According to DFT (r2SCAN), K₂Cd₇ (P-3m1, no. 164) has a volume of the conventional unit cell (Z = 1) of 246.9 Å³ and a volume per atom of 27.43 Å³. According to r²SCAN+U+rVV10, Cu3O2(BO3) (P21/c) has a volume of the conventional unit cell of 351.4 Å³, a number of atoms in the cell of 36 and a volume per atom of 9.760 Å³. At the MACE-MPA-0 (machine-learned potential) level, Sr₂InTaO₆ (P4/mmm, no. 123) shows a volume of the conventional unit cell of 142.1 Å³ and a number of formula units Z of 1. According to DFT (r2SCAN), KReO₄ (Cmcm, no. 63) has a volume of the conventional unit cell of 450.5 Å³ and a number of atoms in the cell of 24. At the r²SCAN+rVV10 level, GeBN₂Cl (P2₁, no. 4) shows a volume of the conventional unit cell of 151.1 Å³ and a number of formula units Z of 2. At the PET-MAD-S 1.6 (machine-learned potential) level, Zr2BiSb (R3m) shows a volume of the conventional unit cell (hexagonal axes, Z = 3) of 309.4 Å³ and a volume per atom of 25.79 Å³. At the hybrid DFT (HSE06) level, CuHgSiPS₂ (P2₁, no. 4) shows a volume of the conventional unit cell of 483.6 Å³ and a number of atoms in the cell of 24. At the MACE-MPA-0 (machine-learned potential) level, Ca2AgZn3 (R-3m) shows a volume of the conventional unit cell (hexagonal axes) of 376.9 Å³ and a number of atoms in the cell of 18.